r²SCAN run on Sn8Pd40Y7Lu [I4/mmm], no spin finished: volume = 17.9 A^3/atom
r²SCAN+rVV10 run on PtO2N2 [R-3m] finished: maximum phonon frequency = 2411 1/cm, mean phonon frequency = 453 1/cm, Debye temperature θD from the average phonon frequency = 870 K, largest gap in the phonon spectrum = 1765 1/cm, phonon zero-point energy EZP = 84.3 meV/atom, cv at 298 K = 0.362 J/g·K
r²SCAN run on ScY4Se5 [I4/mmm] finished: bulk modulus B0 = 84 GPa
r²SCAN+rVV10 run on Sr3GaBi [C2/m] finished: E_f = -0.68 eV per atom
r²SCAN run on YBa3B24 [P4/mmm] finished: DOS(EF) = 0.048 per eV per atom
r²SCAN run on BaI2O6 [C2/c] finished: zz component of the Ba electric-field-gradient tensor in its principal axis system = -8.34 ×10²¹ V/m², barium electric field gradient (EFG) asymmetry parameter = 0.60, Ba quadrupolar coupling magnitude = 47.6 MHz, highest Ba NQR frequency = 25.2 MHz, zz component of the I electric-field-gradient tensor in its principal axis system = -54.7 ×10²¹ V/m², iodine electric field gradient (EFG) asymmetry parameter = 0.08
HSE06 run on low-temperature tetragonal NiLa2O4 finished: calculated Eg = 3.44 eV; vs experiment: NiLa2O4 (phase not stated): band gap = 4.0 eV
r²SCAN+rVV10 run on Ta3WTe2S6 [Imm2] finished: average interband ε₂ between 800 and 2500 nm = 7.8
r²SCAN shifted to the HSE06 gap with spin–orbit coupling run on CsLiCeTe3 [P21/m] finished: static refractive index n(0) = 2.61, high-frequency dielectric constant = 6.79, refractive index at a wavelength of 589 nm = 2.88, static electronic birefringence = 0.369, birefringence at a wavelength of 589 nm = 0.365, direct absorption edge (α = 1 μm⁻¹) = 1.35 eV
r²SCAN, with independent particles run on In2IrLa [Cmcm] finished: optical constant k of the film at 193 nm = 2.00, film refractive index at 193 nm = 1.39
r²SCAN+rVV10 run on TiLa3Se6 [Cmc21] finished: dE_g/dP = -1.3 meV/GPa, calculated ∂Eg/∂(ln V) = 0.07 eV, calculated direct-gap volume deformation potential aV = 0.97 eV, d ln M/d ln V = 0.18, K = 51.7 GPa
r²SCAN run on FeCu2SiSe4 [I-42m] finished: shear modulus μ = 28.7 GPa, modulus of elasticity = 75.9 GPa, Poisson ratio (ν) = 0.32, crystallographic density Dx = 5.19 g/cm^3, K = 71.5 GPa, A^U = 0.90
PBEsol run on RuCoCaSiGe [P4mm], 1 + 1 superlattice finished: calculated Eg = 0.00 eV
r²SCAN+rVV10 run on C14H12N2O [P-1] finished: energy separation between the two highest valence bands = 0.02 eV
r²SCAN run on CaBi6O20P4 [P-1] finished: C11 = 157 GPa, C12 = 24.6 GPa, C13 = 46.9 GPa, C22 = 136 GPa, C23 = 45.6 GPa, C33 = 104 GPa
r²SCAN run on CrHgO4 [P21/c] finished: average QTAIM atomic volume of Hg = 18.3 Å³, average QTAIM atomic volume of Cr = 7.3 Å³, average QTAIM atomic volume of O = 15.2 Å³